{"compound": "CrNb2O6", "space_group": "C2/m, No. 12", "method": "r²SCAN+U", "cell volume [Å³]": 224.5, "number of atoms in the cell": 18}